Computed values

Mg2CoF6 [R3]
functional: r²SCAN+U
specific heat capacity at constant volume cV (T = 298 K): 0.833 J/g·K

FeGe4P4 [P1]
functional: DFT (r2SCAN)
remark: signs depend on the cell's orientation
electronic part of the linear electro-optic coefficient r22: 1.94 pm/V
electronic part of the linear electro-optic coefficient r11: 1.11 pm/V
electronic part of the linear electro-optic coefficient r33: 0.82 pm/V
electronic part of the linear electro-optic coefficient r12: 0.62 pm/V
electronic part of the linear electro-optic coefficient r32: 0.48 pm/V
electronic part of the linear electro-optic coefficient r61: 0.61 pm/V

Ag2Au4Ga [Cmmm]
functional: DFT (r2SCAN)
reflectivity (450 nm): 60 %
reflectivity (550 nm): 66 %
reflectivity (633 nm): 67 %
reflectivity (650 nm): 71 %

HfSnS4 [P3m1], ε_biax = -1.5% in the (0001) plane
functional: MACE-MPA-0+D3(BJ) (machine-learned potential)
total energy per atom referenced to zero strain: 5.741 meV/atom
mean in-plane stress σ∥ (positive = tensile): -2.879 GPa

CaMn3Ga4O12 [Im-3]
functional: r²SCAN+U
cell volume per atom: 10.0 Å3/atom

Mo2AsP [Imm2]
functional: DFT (r2SCAN)
number of electrons in occupied 3p states per P atom: 3.4
P 3p-band center vs. EF (occupied states): -4.92 eV

Ho3CuSnS7 [P63], 119Sn Mössbauer spectrum
functional: DFT (r2SCAN)
δ(Sn) relative to CaSnO3 or SnO2: 1.38 mm/s
Mössbauer quadrupole splitting of tin: 0.28 mm/s
Sn-site Vzz: -3.41 ×10²¹ V/m²
quadrupole asymmetry parameter for tin: 0.00

LiRu3O8 [P21/c]
functional: hybrid DFT (HSE06)
calculated direct band gap: 1.56 eV

ScPtZn4 [Pmma]
functional: DFT (r2SCAN)
imaginary part of the interband dielectric function at 0.5 eV: 69
imaginary part of the interband dielectric function at 0.75 eV: 47
imaginary part of the interband dielectric function at 1 eV: 35
imaginary part of the interband dielectric function at 1.25 eV: 27
imaginary part of the interband dielectric function at 1.5 eV: 24
imaginary part of the interband dielectric function at 2 eV: 20

MgCdSeS [P3m1]
functional: r²SCAN+rVV10 and r²SCAN
electron polaron coupling constant α: 0.629
e⁻ polaron binding energy: 23 meV
polaron-renormalized electron effective mass: 0.20 m_e
αh: 1.41
hole polaron binding energy: 53 meV
hole polaron effective mass: 1.4 m_e

CrSnVO6 [P42nm]
functional: r²SCAN+U
B/G ratio: 2.10
speed of longitudinal sound waves: 8.03 km/s
vt: 4.33 km/s
average speed of sound: 4.84 km/s
ΘD: 657 K
minimum lattice contribution to the thermal conductivity: 1.9 W m⁻¹ K⁻¹

IrPtSb4 [P21/c]
functional: DFT (r2SCAN)
imaginary part of the interband dielectric function at 3 eV: 21
imaginary part of the interband dielectric function at 5 eV: 10

Y3Ni6Ga2 [Im-3m]
functional: DFT (r2SCAN)
optical dielectric constant (real part, 633 nm): -14
imaginary permittivity ε″ at 633 nm: 25

TiV2S6 [C2/m]
functional: r²SCAN+rVV10
average partial charge on titanium by Bader partitioning: 1.82 e
average partial charge on vanadium by Bader partitioning: 1.58 e
average partial charge on sulfur by Bader partitioning: -0.83 e

molybdenum diarsenide [C2/m]
functional: DFT (r2SCAN)
minimum first-shell distance around As: 2.439 Å
distance from arsenic to the furthest atom in its first coordination sphere: 2.947 Å

cubic BaFeO3 [Pm-3m]
functional: r²SCAN+U
number of electrons in occupied 5p states per Ba atom: 5.9
Ba 5p-band center vs. EF (occupied states): -9.90 eV
number of electrons in occupied 3d states per Fe atom: 5.7
Fe 3d-band center vs. EF (occupied states): -5.88 eV
number of electrons in occupied 2p states per O atom: 5.1
O 2p-band center vs. EF (occupied states): -2.13 eV

YScAg4 [C2/m]
functional: DFT (r2SCAN)
elastic constant C44: 64.8 GPa
elastic constant C55: 37.9 GPa
elastic constant C66: 44.6 GPa
elastic constant C15: 4.6 GPa
elastic constant C25: -7.3 GPa
elastic constant C35: 9.8 GPa

C12H14N4NiO6 [P-1]
functional: r²SCAN+rVV10
elastic constant C45: -8.0 GPa
elastic constant C46: -5.8 GPa
elastic constant C56: 8.4 GPa

orthorhombic calcium hafnate
functional: hybrid DFT (HSE06)
calculated direct band gap: 6.15 eV
calculated band gap with SOC: 6.09 eV
density: 6.96 g/cm³
decomposition energy (negative if stable): -34 meV/atom

Mg2MnN3 [Cmc21]
functional: DFT (r2SCAN)
distance to the convex hull: 110 meV/atom
cohesion energy: 4.22 eV per atom
density: 3.45 g/cm³

potassium calcium chloride [Cmcm]
functional: r²SCAN+rVV10
ΔE(VB1–VB2): 0.01 eV

YInGa2Cl6 [R3]
functional: r²SCAN+rVV10 shifted to the HSE06 gap
direct absorption edge (α = 1 μm⁻¹): 3.89 eV
calculated absorption onset relative to the band gap: 0.13 eV
direct absorption edge (α = 10 μm⁻¹): 3.93 eV
coefficient of direct absorption for 589 nm light: 0.00 per μm
ideal solar cell efficiency for a 0.5 μm thick absorber with direct absorption only: 0.1 %

TmAgSn [P63mc]
functional: DFT (r2SCAN)
cell volume per atom: 23.0 Å3/atom

La3InGa2 [P4/mmm]
functional: DFT (r2SCAN)
shear modulus μ: 27.0 GPa
modulus of elasticity: 69.4 GPa
Poisson's ratio ν: 0.29
density: 6.59 g/cm³
bulk modulus under hydrostatic loading: 54.4 GPa
universal elastic anisotropy index: 1.6

SnC5ONH4SCl [P-1]
functional: r²SCAN+rVV10 shifted to the HSE06 gap
direct absorption edge (α = 1 μm⁻¹): 3.45 eV
calculated absorption onset relative to the band gap: 0.12 eV
direct absorption edge (α = 10 μm⁻¹): 3.70 eV
coefficient of direct absorption for 589 nm light: 0.00 per μm
ideal solar cell efficiency for a 0.5 μm thick absorber with direct absorption only: 1.4 %

ThAu2 [P6/mmm], (10-10) face, outermost layer a half-occupied layer of Au, subsurface Th and, on the other side, outermost layer a half-occupied layer of Au, subsurface Au
functional: DFT (r2SCAN)
mean E_surf: 1.48 J/m2
average of the principal surface stresses (mean of both faces, tension positive): 0.9 N/m

K2Pb3F8 [C2/m]
functional: r²SCAN shifted to the HSE06 gap
direct absorption edge (α = 1 μm⁻¹): 5.38 eV
calculated absorption onset relative to the band gap: 0.90 eV
direct absorption edge (α = 10 μm⁻¹): 5.84 eV
coefficient of direct absorption for 589 nm light: 0.00 per μm
ideal solar cell efficiency for a 0.5 μm thick absorber with direct absorption only: 0.0 %

Ga3Al2P5 [C2], (100) face, 8.6 Å slab
functional: hybrid DFT (HSE06)
surface energy: 1.37 J/m2

bismuth telluride [P-3m1], T/K = 300
functional: r²SCAN+rVV10
lattice component of thermal conductivity (κl): 2.0 W m⁻¹ K⁻¹
kL (no isotope scattering): 2.0 W m⁻¹ K⁻¹
polycrystalline lattice thermal conductivity (100 nm grain size): 1.3 W m⁻¹ K⁻¹
phonon thermal diffusivity Dph: 1.7 mm²/s
heat capacity at constant volume (Cv): 1.15 MJ/(m³ K)
Cv-weighted anharmonic phonon linewidth as % of frequency: 2.0
experimental value: Bi2Te3 (R-3m): thermal conductivity = 2 W/(m K) (bulk)

BaLu2O4 [Cmcm]
functional: hybrid DFT (HSE06)
calculated band-gap energy: 4.39 eV

Pt2Ni2CuRu3 [Fmmm], +1% biaxial strain in the (001) plane
functional: PET-MAD-S 1.6 (machine-learned potential)
total energy per atom referenced to zero strain: 2.451 meV/atom
mean in-plane stress σ∥ (positive = tensile): 2.961 GPa

CrPt6Al [P4/mmm]
functional: DFT (r2SCAN)
remark: metallic, and in good metals electrons carry most of the heat
B/G ratio: 2.69
speed of longitudinal sound waves: 4.53 km/s
vt: 2.26 km/s
average speed of sound: 2.54 km/s
ΘD: 308 K
minimum lattice contribution to the thermal conductivity: 0.84 W m⁻¹ K⁻¹